Calculated properties

crystal	symmetry	method	result
H-LaBO3	P21/m	HSE	calculated least direct gap 6.55 eV
NaGeN	P63mc, No. 186	HSE	calculated least direct gap 2.97 eV; density 4.26 g/cm³; energy above competing phases 88 meV/atom
barium lead fluoride BaPb2F6	Pnma, No. 62	PBE0	calculated least direct gap 6.69 eV; calculated band gap with spin-orbit coupling 6.07 eV; density 7.19 g/cm³; energy above competing phases 29 meV/atom
BaScO2(OH)	Pmc21	HSE	calculated least direct gap 5.10 eV
tin difluoride	P4/nmm, No. 129	HSE	calculated least direct gap 4.46 eV
ordered Cd0.5Zn0.5S	P-4m2, No. 115	HSE	calculated least direct gap 2.54 eV
ZrSCl6	P-1, No. 2	HSE	calculated least direct gap 3.90 eV
sodium manganese phosphide NaMnP	P4/nmm, No. 129	HSE	calculated least direct gap 2.12 eV